DFT results

Calculations on Ru4GdB4 in I41/acd with r2SCAN yield a bulk modulus B0 of 255 GPa.